Computed values

r2SCAN run on rhombohedral MgZnSe2 in R-3m, no. 166 finished: volume of the conventional unit cell (hexagonal axes) = 236.1 Å³, number of formula units Z = 3
r2SCAN run on ilmenite-type magnesium metastannate finished: volume of the conventional unit cell (hexagonal axes) = 338.7 Å³, number of atoms in the cell = 30
PBEsol run on Ge3Sn in Cm finished: unit cell volume = 617.3 Å³, number of formula units Z = 6, volume per atom = 25.72 Å³
r2SCAN+rVV10 run on Na2PbCl6 in P-31m finished: unit cell volume (Z = 1) = 229.3 Å³, volume per atom = 25.48 Å³
rSCAN run on AuCu3-type ScIn3 in Pm-3m, no. 221 finished: unit cell volume (4 atoms) = 90.16 Å³
r2SCAN run on orthorhombic Cu2MnO4 in Cmmm, no. 65 finished: unit cell volume = 143.8 Å³, number of formula units Z = 2
MACE-MPA-0 (machine-learned potential) run on hexagonal Co9NiIr2 in P-62m, no. 189 finished: unit cell volume = 140.0 Å³, number of atoms in the cell = 12
PBE run on orthorhombic Cd3FeO4 in Fmmm, no. 69 (remark: not the ground state) finished: cell volume (32 atoms) = 483.4 Å³